Simulation summary

PBE run on Ni3Sn in Pmmn, no. 59 finished: volume of the conventional unit cell (8 atoms) = 106.1 Å³, volume per atom = 13.26 Å³
r2SCAN+D3(BJ)-ATM run on Ta3NbW5 in Imm2 finished: volume of the conventional unit cell (Z = 2) = 298.5 Å³
PBE run on LaPb2TaO6 in Amm2, no. 38 finished: volume of the conventional unit cell (20 atoms) = 373.0 Å³, volume per atom = 18.65 Å³
LDA run on Bi2Ru2O7 pyrochlore finished: volume of the conventional unit cell (Z = 8) = 1054 Å³, volume per atom = 11.97 Å³
r2SCAN run on Sc2NbO5 in P21/c, no. 14 finished: volume of the conventional unit cell = 373.1 Å³, number of atoms in the cell = 32
r2SCAN run on CrMoPt4 in P4/mmm, no. 123 finished: volume of the conventional unit cell (Z = 1) = 87.51 Å³
rSCAN run on anatase TiO2 in I41/amd, no. 141 finished: volume of the conventional unit cell (Z = 4) = 137.3 Å³
r2SCAN run on HfPbSi2CGe3 in Cm, no. 8 finished: volume of the conventional unit cell (16 atoms) = 334.2 Å³
r2SCAN+rVV10 run on Mn2Sc2S5 in P2/m finished: volume of the conventional unit cell = 1436 Å³, number of formula units Z = 8
PBE+D3(BJ) run on In4Te2SeS in Pm, no. 6 finished: volume of the conventional unit cell = 252.6 Å³, number of formula units Z = 1
PET-OMat-S+D3(BJ) (machine-learned potential) run on C2H16B9N in P21, no. 4 finished: volume of the conventional unit cell = 484.9 Å³, number of formula units Z = 2
r2SCAN+rVV10 run on Ta2CSe2 in R-3m, no. 166 finished: volume of the conventional unit cell (hexagonal axes) = 261.4 Å³, number of atoms in the cell = 15, volume per atom = 17.43 Å³
RPBE run on ZnGeN2 in R-3m, no. 166 finished: volume of the conventional unit cell (hexagonal axes, Z = 3) = 121.8 Å³
MS-B86bl run on RbKBa2P2 in P-4m2 finished: volume of the conventional unit cell = 236.6 Å³, number of atoms in the cell = 6
r2SCAN run on Ag2Te2O7 in Imma finished: volume of the conventional unit cell (Z = 4) = 563.2 Å³, volume per atom = 12.80 Å³
r2SCAN+U run on Sr2Ca2Fe4O11 in C2, no. 5 finished: volume of the conventional unit cell (Z = 2) = 452.6 Å³
r2SCAN run on KNaNb2O6 in R3 finished: volume of the conventional unit cell (hexagonal axes) = 381.0 Å³, number of atoms in the cell = 30
PBEsol run on Zr2CSn in R-3m finished: volume of the conventional unit cell (hexagonal axes, 12 atoms) = 212.7 Å³, volume per atom = 17.72 Å³
PBE run on β′-AgZn in Pm-3m finished: volume of the conventional unit cell = 32.34 Å³, number of atoms in the cell = 2, volume per atom = 16.17 Å³
PET-OMat-S (machine-learned potential) run on Mg2Si in Fm-3m, no. 225 finished: volume of the conventional unit cell (12 atoms) = 258.0 Å³
PBEsol run on TiWO5 in Pm finished: volume of the conventional unit cell (14 atoms) = 166.3 Å³
r2SCAN run on V3Ir2Pt in P4/mmm, no. 123 finished: volume of the conventional unit cell = 83.04 Å³, number of formula units Z = 1
rigid-ion Morse (force field) run on cubic CaTiO3 in Pm-3m, no. 221 finished: volume of the conventional unit cell = 56.97 Å³, number of formula units Z = 1
MACE-MPA-0 (machine-learned potential) run on WIr3Co2 in C2/m, no. 12 finished: volume of the conventional unit cell (12 atoms) = 164.0 Å³
r2SCAN run on BaSiP2 in I-42d, no. 122 finished: volume of the conventional unit cell (16 atoms) = 395.5 Å³, volume per atom = 24.72 Å³
LDA run on SnGeSb2S5 in R3m, no. 160 finished: volume of the conventional unit cell (hexagonal axes, Z = 3) = 605.5 Å³, volume per atom = 22.42 Å³
PET-OMat-S (machine-learned potential) run on Cs2CaMgAs2 in P-4m2 finished: volume of the conventional unit cell = 208.7 Å³, number of formula units Z = 1, volume per atom = 34.78 Å³
PBEsol run on Mg3ZnSn2O8 in R-3m, no. 166 finished: volume of the conventional unit cell (hexagonal axes) = 476.9 Å³, number of atoms in the cell = 42
PBEsol run on α-Na3PS4 finished: volume of the conventional unit cell (16 atoms) = 334.1 Å³
HSE06 run on Ge7C in Cm, no. 8 finished: volume of the conventional unit cell = 317.0 Å³, number of atoms in the cell = 16, volume per atom = 19.81 Å³
PET-MAD-S 1.6 (machine-learned potential) run on SrSnTe2 in R-3m finished: volume of the conventional unit cell (hexagonal axes) = 422.4 Å³, number of atoms in the cell = 12, volume per atom = 35.20 Å³
SCAN+rVV10 run on Ge3S5Se in Cm, no. 8 finished: volume of the conventional unit cell = 368.7 Å³, number of formula units Z = 2